Crystal & Space group & Case & Functional & Remark & Result \\
\hline
tetragonal Sc4Ge2O & I4/mmm & - & r2SCAN & - & magnetisation 0.15 T; spin polarisation at Fermi level 38 % \\
CuInTe2 & I-42d & Zr substituting for In, 1 in 10 & LDA & doubtful: it includes the strain energy of another functional's geometry & substitution energy 0.2 eV \\
FrY5Te8 & C2/m & - & r²SCAN+rVV10 & - & energy above hull 3 meV/atom; density 5.45 g/cm³; formation energy with spin-orbit coupling -1.671 eV/atom \\
monoclinic Cs2Pt(CN)4Cl2 & C2/c & - & r2SCAN & - & quadrupole coupling size (Cl) 62.4 MHz; highest NQR line (Cl) 31.2 MHz \\
tetragonal BaSrZn2F8 & I-4 & hole transport & HSE06 + SOC & - & Seebeck coefficient at 300 K (doping 1e+18 per cm³) 639 μV/K; Seebeck coefficient at 300 K (doping 1e+19 per cm³) 442 μV/K; Seebeck coefficient at 300 K (doping 1e+20 per cm³) 250 μV/K; Seebeck coefficient at 300 K (doping 1e+21 per cm³) 94 μV/K \\
ZnSiAsP & Cc & Si on Zn's site & r²SCAN with HSE06 band edges & - & zero phonon line (hole capture at charge +1) 1.23 eV; relaxation energy (hole capture at charge +1) 0.24 eV; mean phonon energy (hole capture at charge +1) 33 meV; lower bound on the Huang Rhys factor (hole capture at charge +1) 7.3; classical barrier to nonradiative capture (hole capture at charge +1) 1.04 eV; emission peak if radiative (hole capture at charge +1) 0.99 eV \\
monoclinic FeV2S6 & C2/m & +2% axial strain along [010] at fixed cross-section & optB88-vdW & - & density of states within about 0.2 eV of the Fermi level 0.418 states/eV per atom \\
TiRu2Ge & Fm-3m & - & HSE06 & - & volume 14 Å³ per atom \\
Na2ScInSe4 & P2/m & - & r2SCAN & - & electron density of states mass 0.50 m_e; effective density of conduction states at 300 K 9e+18 per cm³; distance to the next conduction band 1.34 eV; hole mass 0.84 m_e; hole density of states mass 3.8 m_e; effective density of valence states at 300 K 1.9e+20 per cm³ \\
rhombohedral Mg3Ga2S6 & R3 & n-type carriers & r²SCAN + SOC & - & highest power factor over relaxation time (300 K) 2.4 ×10¹⁰ W/(m K² s); highest power factor over relaxation time (600 K) 6.3 ×10¹⁰ W/(m K² s); highest power factor over relaxation time (900 K) 11 ×10¹⁰ W/(m K² s) \\
ScHfSb & P4/nmm & - & r2SCAN & - & density of states within about 0.2 eV of the Fermi level 0.769 states/eV per atom; Drude plasma energy (mean over directions) 3.407 eV; Drude plasma energy (in the basal plane) 3.899 eV; Drude plasma energy (along c) 2.102 eV; resistivity times mean free path, ρλ (mean over directions) 15.77 10⁻¹⁶ Ω m²; resistivity times mean free path, ρλ (in the basal plane) 12.21 10⁻¹⁶ Ω m² \\
BiScV2O8 & P-3m1 & electrons & r²SCAN + SOC & - & Seebeck coefficient at 600 K (doping 1e+18 per cm³) -698 μV/K; Seebeck coefficient at 600 K (doping 1e+19 per cm³) -500 μV/K; Seebeck coefficient at 600 K (doping 1e+20 per cm³) -302 μV/K; Seebeck coefficient at 600 K (doping 1e+21 per cm³) -109 μV/K \\
hexagonal La3FeGa3Ge2 & P-62m & - & PET-OMat-S (machine-learned potential) & - & shear modulus (Hill average) 37.95 GPa; Young's modulus (Hill average) 95.20 GPa; elastic constant C11 90.41 GPa; elastic constant C12 37.67 GPa; elastic constant C13 53.57 GPa; elastic constant C33 127.3 GPa \\
CuAl2 on GaAs(110) & - & - & r²SCAN with HSE06 band edges & this method failed its lab check & electron barrier 0.63 eV; hole barrier 0.60 eV \\
tetragonal La2Pt4AuSb3 & P-4m2 & - & r2SCAN & - & field gradient Vzz (La) -1.09 ×10²¹ V/m²; quadrupole coupling size (La) 5.44 MHz; highest NQR line (La) 1.14 MHz \\
trigonal Ag3Br2Cl & P3m1 & - & r²SCAN+rVV10 & - & energy above hull 84 meV/atom; cohesive energy 2.73 eV/atom; density 5.05 g/cm³ \\
triclinic Ag5Au3S4 & P1 & - & r2SCAN & - & elastic constant (C24) -2.6 GPa; elastic constant (C25) 5.2 GPa; elastic constant (C26) -7.1 GPa; elastic constant (C34) 4.4 GPa; elastic constant (C35) 6.1 GPa; elastic constant (C36) -2.0 GPa \\
triclinic K2ZnCr4O14·2H2O & P-1 & - & r2SCAN & - & elastic constant (C24) 6.9 GPa; elastic constant (C25) -2.5 GPa; elastic constant (C26) -1.0 GPa; elastic constant (C34) -5.6 GPa; elastic constant (C35) 2.0 GPa; elastic constant (C36) -4.3 GPa \\
trigonal HgCd4Se5 & P3m1 & Cd vacancy (VCd), Wyckoff 1b, x = 1/3, y = 2/3, z = 0.1, at the chemical potential limit most favourable to the defect & r²SCAN+rVV10 with HSE06 band edges & - & formation energy with Fermi level in mid gap 0.81 eV \\
tetragonal Sr2RhZnN & P4/mmm & - & WC & without LO-TO splitting & highest zone-center phonon 784 cm⁻¹ \\
monoclinic Tl2Ba2AgO6 & C2/m & - & r2SCAN & - & formation energy -1.5 eV per atom \\
tetragonal BaPtPb3 & I4mm & - & LDA & - & volume 28 Å³ per atom \\
hexagonal BiHf3N2 & P63/mmc & - & r2SCAN & - & magnetic moment 0.0 μB per atom \\
trigonal NaGeSb & P3m1 & - & PET-MAD-S 1.6+D3(BJ) (machine-learned potential) & - & lowest optical phonon at the zone centre (negative if imaginary) 109.0 cm⁻¹ \\